HSE12s+SOC run on Ag4CaAs2 [R-3m] finished: unit cell volume (hexagonal axes, 21 atoms) = 424.6 Å³
EAM (force field) run on L12 MgPt₃ finished: unit cell volume = 62.43 Å³, number of atoms in the cell = 4, volume per atom = 15.61 Å³